Simulation summary

* TlFe$_{7}$N$_{2}$ (P4/mmm): WC volume 10.8 Å³ per atom
* CV$_{2}$ (P-3m1): DFT (r2SCAN) calculated band gap 0.00 eV [experimental value: VC0.5 (alloy, orthorhombic, Pbcn): band gap = 0 eV (a metal, no gap)]